Computed values

Crystal & Space group & Method & Remark & Excess enthalpy over a mechanical mixture of P4222 CsRbHgTe and P4222 CsKHgTe [meV per atom] \\
\hline
Cs4KRb3Hg4Te4 & P222 & revM06 & doubtful: it includes the strain energy of another functional's geometry & 2.762 \\